Within r2SCAN, molybdenum (for T = 300 K) is found to have a median MFP of heat-carrying phonons of 100 nm, a median group velocity of heat-carrying phonons of 3.0 km/s and a median phonon lifetime (heat-carrying modes) of 26 ps.
KLiMn2Si4O12 (C2/m) (at 300 K) was studied in r2SCAN+U, where its median MFP of heat-carrying phonons equals 7.1 nm, its median group velocity of heat-carrying phonons equals 4.1 km/s and its median phonon lifetime (heat-carrying modes) equals 1.5 ps.